First-principles data

When HfO$_{2}$ with a BiMg metal gate is calculated with r2SCAN (remark: a learned potential made the glass), the work function of the separated electrode is 3.555 eV and the work of separation with slabs frozen at the interface geometry is 1.777 J m⁻².
We ran PBEsol on monoclinic Fe$_{2}$Pt$_{2}$PdNi$_{2}$ intermetallic (space group C2/m) (+0.5% axial strain in the [001] direction) and found that its density of electronic states g(E) within roughly 0.2 eV on either side of the Fermi level is 0.912 states/eV per atom, its spin polarisation in the vicinity of the Fermi level is -49.99 %, its highest spin magnetic moment among all atomic sites is 2.851 μ_B, its energy relative to the unstrained structure is 0.171 meV/atom and its tension-positive uniaxial stress is 0.939 GPa.
When the (102) facet of tetragonal Y$_{2}$AuIn intermetallic (space group P4/mmm) (Y termination above AuIn) is calculated with r2SCAN, the shift of the outer Y atoms toward the vacuum, relative to the slab midplane is 0.14 Å.
When tetragonal Ag$_{2}$MnSnTe$_{4}$ (silver manganese tin telluride) (space group I$\bar{4}$2m) is calculated with r2SCAN+rVV10, the vibrational free energy F$_{vib}$ at T = 50 K is 18 meV/atom, the vibrational free energy F$_{vib}$ at T = 100 K is 9 meV/atom, the vibrational free energy F$_{vib}$ at T = 200 K is -23 meV/atom, the vibrational free energy F$_{vib}$ at T = 298 K is -66 meV/atom, the vibrational free energy F$_{vib}$ at T = 600 K is -243 meV/atom and the vibrational free energy F$_{vib}$ at T = 1000 K is -537 meV/atom.
We ran r2SCAN+rVV10 on the (010) facet of orthorhombic TaPtTe$_{5}$ (tantalum platinum telluride) (space group Cmcm) (Te termination above 2 Te) and found that its workfunction is 4.87 eV.
We ran HSE06 on Cs2RbK2LiBi2 (space group R3m) and found that its polycrystalline shear wave velocity is 1.182 km s⁻¹ and its Debye characteristic temperature from elastic data is 111.2 K.
We ran r2SCAN with HSE06 band edges on Mg substituting for Y in α-yttrium fluorosulfide (remark: further charges may be stable) and found that its E$_{ZPL}$ (electron capture, initial charge 0) is 1.76 eV, its relaxation energy for electron capture in charge state 0 is 0.70 eV, its average phonon energy for electron capture in charge state 0 is 27 meV, its Huang–Rhys factor (lower bound) for electron capture in the 0 charge state is 26.0, its classical barrier height E$_{b}$ for radiationless electron capture at defect charge 0 is 0.40 eV and its emission peak energy for radiative electron capture in charge state 0 is 1.06 eV.
When orthorhombic Cs$_{2}$Ag$_{2}$ZrTe$_{4}$ (cesium silver zirconium telluride) (space group C222) is calculated with r2SCAN+rVV10, the centroid of the Cs-projected phonon DOS is 53 cm^-1, the centroid of the Ag-projected phonon DOS is 82 cm^-1, the centroid of the Zr-projected phonon DOS is 183 cm^-1 and the centroid of the Te-projected phonon DOS is 99 cm^-1.
We ran PBE0 on a vacancy–Mg defect pair (V$_{\mathrm{O}}$–Mg$_{\mathrm{Hf}}$) in ferroelectric orthorhombic hafnium oxide and found that its (-1/0) acceptor level above the valence band is 4.88 eV, its (-2/-1) double acceptor level above the valence band is 5.00 eV and its (-4/-2) transition level above the valence band is 6.09 eV.
When tetragonal SrYNiO$_{4}$ (strontium yttrium nickel oxide) (space group I4mm) is calculated with r2SCAN+U, the ⟨V$_{Bader}$⟩(Sr) is 15.2 Å^3, the ⟨V$_{Bader}$⟩(Y) is 12.8 Å^3, the ⟨V$_{Bader}$⟩(Ni) is 7.1 Å^3 and the ⟨V$_{Bader}$⟩(O) is 12.5 Å^3.
We ran r2SCAN+rVV10 on Li(110)/Al-terminated 312 MAX-type Ti$_{3}$AlC$_{2}$(0001) and found that its interface separation energy is 1.89 J m⁻², its effective work of adhesion min(W$_{sep}$, 2γ_metal) is 1.10 J m⁻², its contact angle is 0 deg and its vertical distance across the interface is 2.25 Å.
When tetragonal MgIn$_{5}$Sn intermetallic (space group P4/mmm) is calculated with r2SCAN, the 5s orbital population per In atom (occupied states) is 1.3, the In 5s-band center vs. E$_{F}$ (occupied states) is -4.97 eV, the 5p orbital population per In atom (occupied states) is 2.0, the In 5p-band center vs. E$_{F}$ (occupied states) is -3.43 eV, the 5s orbital population per Sn atom (occupied states) is 1.5 and the Sn 5s-band center vs. E$_{F}$ (occupied states) is -6.63 eV.
When tetragonal MnNi$_{4}$ intermetallic (space group I4/m) is calculated with r2SCAN+SOC, the spin magnetization μ₀M is 1.36 T. Experiment gives Ni0.8Mn0.2 (alloy) a saturation moment per atom of 0.43 μB (96 K, at elevated temperature, not extrapolated to 0 K, magnetization).
We ran r2SCAN+rVV10 on orthorhombic Pb$_{2}$CeS$_{4}$ (lead cerium sulfide) (space group Pbam) and found that its ⟨V$_{Bader}$⟩(Pb) is 24.9 Å^3, its ⟨V$_{Bader}$⟩(Ce) is 18.6 Å^3 and its ⟨V$_{Bader}$⟩(S) is 29.3 Å^3.
When F substituting for O in trigonal SnSrTeO$_{6}$ (space group P312) is calculated with r2SCAN with HSE06 band edges, the zero-phonon transition energy for hole capture by the q = 0 defect is 3.48 eV, the reorganization energy for hole capture by the q = 0 defect is 1.68 eV, the mean phonon energy E$_{ph}$ for capture of a hole by the 0 charge state is 55 meV, the lower limit of the Huang-Rhys parameter for hole capture at q = 0 is 30.4, the classical hole capture barrier from the configuration coordinate diagram (initial charge 0) is 0.48 eV and the PL peak position for radiative hole capture by the 0 charge state is 1.80 eV.
When monoclinic barium disulfide (space group C2/c) is calculated with r2SCAN+SOC, the intrinsic Seebeck coefficient at 900 K is -862 μV/K.